At the r2SCAN, from the Fermi surface level, Hf₃ZrN₄ in Pm3̄m shows a mean plasma energy ħω_p of 8.91 eV.
According to PET-OMat-S (machine-learned potential), FeB2 in P6/mmm (on the lattice of TaB2) has a lowest Γ-point phonon frequency excluding acoustic modes (imaginary reported as negative) of 157.5 cm⁻¹.
At the revPBE level, C14 Laves phase NbFe₂ shows an average volume per atom of 13.4 Å^3/atom.
At the PET-OMat-S (machine-learned potential) level, Nb₄Sn₃ in I4/mmm (remark: without LO-TO splitting) shows a highest phonon wavenumber at q = 0 (without LO–TO splitting) of 211 cm⁻¹.
At the r²SCAN level, Sc₆P₃Se₂S in C2/m shows a Vzz(Se) of 0.69 ×10²¹ V/m², a ηQ(Se) of 0.84, a Vzz(S) of -0.44 ×10²¹ V/m², a ηQ(S) of 0.52, a magnitude of CQ(S) of 0.744 MHz and a highest pure quadrupole resonance frequency of sulfur of 0.388 MHz.
At the HSE level, Rb2NaMnF6 in I4/mmm shows a theoretical min. direct gap of 3.67 eV, a calculated density of 3.89 g/cm³ and a decomposition energy (negative if stable) of -21 meV atom⁻¹.
According to r2SCAN+rVV10, WMoSe₄ in P6̄m2 has a mean coefficient of linear thermal expansion at 100 K of 5.3 10⁻⁶/K, a mean coefficient of linear thermal expansion at 200 K of 7.1 10⁻⁶/K, a mean coefficient of linear thermal expansion at 300 K of 7.6 10⁻⁶/K, a mean coefficient of linear thermal expansion at 400 K of 7.8 10⁻⁶/K, a mean coefficient of linear thermal expansion at 500 K of 7.9 10⁻⁶/K and a mean coefficient of linear thermal expansion at 700 K of 8.0 10⁻⁶/K.
According to r²SCAN, RuSn in P2₁3 has an average volume per atom of 17.1 Å^3/atom.
At the r²SCAN level, Ca₂MoNi₃P₄ in P4̄m2 shows a ρλ along the worst axis of 65.9 ×10⁻¹⁶ Ω m².
According to r2SCAN+rVV10, AlSCl in Pca21 has an E_hull of 12 meV atom⁻¹, an atomisation energy per atom of 4.22 eV/atom and a calculated density of 2.21 g/cm³. In experiments on AlSCl (orthorhombic), the density is 1.87 g/cm³.
According to r2SCAN+U+rVV10, CsRbCoI4 in P21/m has an E_hull of 0.0 meV atom⁻¹, a calculated density of 4.29 g/cm³ and a ΔHf (incl. SOC) of -1.147 eV/atom.
According to r²SCAN, Ba(ClO₃)₂ in Fdd2 (remark: signs depend on the cell's orientation) has a purely electronic Pockels coefficient r33 of -0.48 pm/V, a purely electronic Pockels coefficient r42 of 0.04 pm/V, a purely electronic Pockels coefficient r51 of -0.02 pm/V, a purely electronic Pockels coefficient r23 of 0.04 pm/V and a purely electronic Pockels coefficient r13 of -0.01 pm/V.
At the HSE level, CuAlO(AsO4) in P21/c shows a theoretical min. direct gap of 4.45 eV.
At the r²SCAN level, Hf₂Ni₂GaSb in I4̄2d shows an electron density-of-states effective mass of 0.96 m₀, a 300 K effective density of conduction-band states NC of 2.4e+19 cm⁻³, an energy separation between the two lowest conduction bands of 0.00 eV, a mh* of 0.85 m₀, a hole density-of-states effective mass of 3.5 m₀ and a Nv at 300 K of 1.6e+20 cm⁻³.
According to r2SCAN + SOC, Tl₂CeUO₆ in Fm3̄m has an energy separation of the spin-split valence bands of 0.00 meV, an α (VB spin splitting) of 0.00 eV Å, a spin splitting of the conduction band of 0.00 meV and a spin-splitting parameter α of the conduction band of 0.00 eV Å.
At the r²SCAN level, Ba2Pb in Pnma shows an energy offset between the first and second valence bands of 0.07 eV.